Computed values

Q: What does r2SCAN give for Ba3Sr2Mg (space group Cmmm)?
A: The hydrostatic bulk modulus is 10.3 GPa.

Q: What does r2SCAN give for ScB12C2 (space group Imma)?
A: The hydrostatic bulk modulus is 244 GPa.